[DFT (r2SCAN)] Pd₄Au₃Sb in I4/mmm: volume = 16.6 Å³ per atom
[MACE-MPA-0 (machine-learned potential)] Ti₂ZnGe in I4/mmm: lowest optical phonon at the zone centre (negative if imaginary) = 154.1 cm⁻¹